When the 2D heterostructure germanium monosulfide/PtSSe is calculated with r²SCAN+rVV10 with HSE06 band edges (remark: this method failed a lab check: barrier for holes), the hole barrier from the lower sheet into the upper is -0.442 eV.
We ran r²SCAN+SOC on Ca3BN3 [P4/mmm] (remark: The undoped crystal's own electrons and holes change the coefficient by 10 μV/K or more up to 10¹⁸ per cm³ at 900 K, and the second set's often at heavier doping and lower temperature too. Those values hang on the gap, and on giving electrons and holes the same relaxation time. r2SCAN usually makes a gap too narrow. HSE06 gives these bands a gap of 1.32 eV) and found that its undoped Seebeck coefficient (a, 600 K) is 45 μV/K, its undoped Seebeck coefficient (a, 900 K) is 66 μV/K, its undoped Seebeck coefficient (c, 600 K) is -835 μV/K and its undoped Seebeck coefficient (c, 900 K) is -608 μV/K.
When an amorphous lanthanum disilicate/silicon stack is calculated with dielectric-dependent PBE0 (remark: a learned potential made the glass; this method failed its lab check), the computed insulator gap is 6.754 eV.
When monoclinic F5LuZn [C2/c, #15] is calculated with DFT (r2SCAN) (remark: doubtful), the hole mass (harmonic mean over directions) is 1.548 m_e.
When monoclinic Se3Si2Te [Cm, #8] is calculated with r²SCAN+SOC, the undoped Seebeck coefficient with scattering by density of states (900 K) is -822 μV/K.
We ran DFT (r2SCAN) on hexagonal AlCu2Ti [P63/mmc, #194] and found that its unscreened plasma energy of free electrons is 3.25 eV, its least unscreened plasma energy over polarisations is 3.04 eV, its lowest plasmon is 14.12 eV, its sunlight absorbed by an opaque piece is 48 %, its daylight through a 10 nm film is 22 % and its width of hyperbolic range is 0.00 eV.
We ran DFT (r2SCAN) on Ni6TeO6F6 [R-3] and found that its net moment is 0.00 μB per atom.
When a N interstitial in zinc-blende aluminum nitride is calculated with hybrid DFT (HSE06), the transition level above valence band (+2/+1) is 0.52 eV, the transition level below conduction band (+2/+1) is 4.04 eV, the transition level above valence band (+1/0) is 2.31 eV, the transition level below conduction band (+1/0) is 2.25 eV, the transition level above valence band (0/-1) is 3.07 eV and the transition level below conduction band (0/-1) is 1.49 eV.
We ran DFT (r2SCAN) on tetragonal AlO4Sr2 [I4/mmm, #139] and found that its log moment slope with log volume is 0.18 and its hydrostatic bulk modulus is 124 GPa.
We ran DFT (r2SCAN) on orthorhombic GeN2Zr4 [Cmcm, #63] and found that its states at the Fermi level is 0.40 per eV per atom.
When cubic AlCaMgZn [F-43m, #216] is calculated with DFT (r2SCAN), the nearest neighbours (Ca–Zn) is 3.02 Å, the nearest neighbours (Mg–Al) is 3.02 Å and the nearest neighbours (Mg–Zn) is 3.02 Å.
We ran DFT (r2SCAN) on pyrochlore bismuth ruthenate (110) and found that its surface energy is 0.98 J/m².
We ran r²SCAN+rVV10 on Y4SnSb3 [Pm-3m] and found that its computed band gap is 0.00 eV.
When the (12-1) facet of euclase (AlBeHO5Si) (outermost layer Be (out of BeO3), subsurface 2 O, BeH, 3 O (out of BeO3) and O) is calculated with DFT (r2SCAN), the surface energy is 1.43 J/m².
We ran r²SCAN+rVV10 shifted to the HSE06 gap on rhombohedral I6LiNa2Np [R3, #146] and found that its onset of direct absorption at 1 per μm is 4.47 eV, its computed onset above band gap is 1.00 eV, its onset of direct absorption at 10 per μm is 4.59 eV, its direct absorption at 589 nm is 0.00 per μm and its efficiency of an ideal solar cell 0.5 μm thick by direct absorption is 0.4 %.
When a Tl-on-K antisite defect in rhombohedral KO2Tl [R-3m, #166] is calculated with r²SCAN with HSE06 band edges (remark: further charges may be stable), the transition level above valence band (+2/0) is 1.58 eV and the transition level below conduction band (+2/0) is 0.50 eV.
When p-type conduction in tetragonal Pd5SiSn [P4/mmm, #123] is calculated with r²SCAN+SOC (remark: The undoped crystal's own electrons and holes change the coefficient by 10 μV/K or more up to 10²⁰ per cm³ at 300 K, up to 10²¹ at 600 K and up to 10²¹ at 900 K, and the second set's often at heavier doping and lower temperature too. Those values hang on the overlap, and on giving electrons and holes the same relaxation time), the Seebeck coefficient at 600 K (doping 1e+18 per cm³) is 7 μV/K, the Seebeck coefficient at 600 K (doping 1e+19 per cm³) is 7 μV/K, the Seebeck coefficient at 600 K (doping 1e+20 per cm³) is 8 μV/K and the Seebeck coefficient at 600 K (doping 1e+21 per cm³) is 14 μV/K.
We ran r²SCAN+rVV10 on Ba7Sb4O [C2/m] and found that its nearest neighbours (Ba–O) is 2.41 Å and its nearest neighbours (Ba–Sb) is 3.34 Å.
When Ba3CaRh2O9 [P-3m1] is calculated with DFT (r2SCAN), the volume is 13.9 Å³ per atom.
When brownmillerite-type In2O5Sr2 (011) is calculated with DFT (r2SCAN), the surface energy is 1.19 J/m².
We ran hybrid DFT (HSE06) on a Cd interstitial in monoclinic CdHgO2 [C2/m, #12] (remark: further charges may be stable; The perfect crystal gains by a distortion that a defect or a carrier set off in the larger supercell, so it is probably unstable at 0 K, and these numbers are for the undistorted form) and found that its zero phonon line (hole capture at charge +1) is 1.27 eV, its relaxation energy (hole capture at charge +1) is 0.61 eV, its mean phonon energy (hole capture at charge +1) is 30 meV, its classical barrier to nonradiative capture (hole capture at charge +1) is 0.18 eV, its emission peak if radiative (hole capture at charge +1) is 0.66 eV and its emission width at 300 K (hole capture at charge +1) is 0.44 eV.
When rhombohedral ErKTe2 (10-11) [R-3m, #166] (outermost layer half a plane of K, subsurface Te, from the bulk band edges) is calculated with hybrid DFT (HSE06) (remark: 4f levels left out), the surface ionization energy is 4.56 eV.
We ran r²SCAN+rVV10 on InCr2V2Te8 [Imm2] and found that its site moments (Cr) is 3.11 μB and its site moments (V) is 1.95 μB.
When α-copper niobate (temperature: 300 K) is calculated with DFT (r2SCAN), the median speed (heat carriers along the worst direction) is 1.7 km/s and the median lifetime (heat carriers along the worst direction) is 12 ps.